DFT results

With PET-OMat-S+D3(BJ) (machine-learned potential), we obtain for monoclinic Ag2 Cu1 P1 Se4 (space group C2) a cell volume V of 365.1 Å³ and a number of formula units Z of 2.
With HSE12, we obtain for cubic Laves phase NbCo₂ a conventional cell volume of 294.6 Å³ and a number of formula units Z of 8.